r²SCAN+rVV10 gives rhombohedral K3AgSe2 in R-3c a net spin moment of 0.0 μB per atom. DFT-LDA gives a 2D slab of HfZrTiS6 an electron effective mass m* of 0.51 m_0. DFT (r2SCAN) gives rhombohedral CsK2Ag3P2 in R-3m a crystallographic density Dx of 4.47 g cm⁻³, an energy relative to the most stable decomposition products of -20 meV/atom and an atomization energy per atom of 2.65 eV/atom. hybrid DFT (HSE06) predicts that tetragonal HfGeSe in P4/nmm has a theoretical band-gap energy of 0.0 eV. r²SCAN+rVV10 gives hexagonal NbS2 in P-6m2 a crystallographic density Dx of 4.06 g cm⁻³, an energy relative to the most stable decomposition products of 28 meV/atom, an atomization energy per atom of 5.51 eV/atom and a DOS at the Fermi level of 0.47 per eV per atom. In the lab, NbS2 (phase not stated) shows a density of 4.4 g/cm³ and a cohesive energy of 5.68 eV per atom. DFT (r2SCAN) predicts that Li2PtSb in F-43m has a V/N of 16 Å³ per atom. vdW-DF3-opt2 gives orthorhombic ZrPCl in Pmmn a crystallographic density Dx of 3.74 g cm⁻³ and an energy relative to the most stable decomposition products of 198 meV/atom. r²SCAN+D4 predicts that tetragonal Zn3SCl4 in I-4m2 has a V/N of 23 Å³ per atom.